DFT results

compound, symmetry, functional, vibrational entropy at 50 K [J/(mol K)], vibrational entropy at 100 K [J/(mol K)], vibrational entropy at 200 K [J/(mol K)], vibrational entropy at 298 K [J/(mol K)], vibrational entropy at 600 K [J/(mol K)], vibrational entropy at 1000 K [J/(mol K)]
MgHgO2, C2/c, r2SCAN, 10.0, 28.0, 63.6, 93.2, 155.2, 204.4
MnGaAlSe4, I-4, r2SCAN+rVV10, 32.2, 87.5, 177.1, 239.4, 357.0, 444.5
Bi3In3Se8, R-3m, r2SCAN+rVV10, 146, 312, 529, 664, 906, 1084
defect chalcopyrite cadmium aluminum selenide (CdAl2Se4), -, r2SCAN+rVV10, 34.3, 89.6, 176.4, 238.0, 354.2, 441.7
ZrPN3, C2/c, r2SCAN, 3.0, 13.0, 40.0, 67.0, 133.0, 190.5
RuAsP, Pmn21, r2SCAN, 2.4, 14.7, 45.0, 69.3, 117.9, 155.1
TaNbV2O6, R3, r2SCAN+U, 9, 40, 117, 186, 338, 460
Mg6CoO8, Fm-3m, r2SCAN+U, 3, 22, 106, 200, 417, 598
Tl2Ni3Se4, Fmmm, r2SCAN, 95.4, 186.3, 313.2, 396.9, 549.0, 663.3
KCuGaF6, P2_1/c, r2SCAN, 23.4, 73.8, 165.6, 236.7, 380.7, 492.3
magnesium germanium phosphide (MgGeP2), P-4m2, r2SCAN, 7.6, 27.2, 68.0, 100.4, 165.2, 214.8
SrAl2Sb2O7, R32, r2SCAN, 28, 80, 178, 257, 432, 576
cobalt hydrogencyanamide (CoC2N4H2), Pnnm, r2SCAN, 8.1, 31.5, 84.6, 129.6, 234.0, 325.8
YZnSn2, P4/nmm, r2SCAN, 29.6, 74.0, 134.8, 173.2, 241.6, 292.4
MgSnSe2, R-3m, r2SCAN, 27.6, 71.2, 131.6, 169.2, 238.0, 288.8
magnesium tetraphosphide (MgP4), P2_1/c, r2SCAN, 6.0, 26.5, 73.0, 111.5, 190.5, 252.5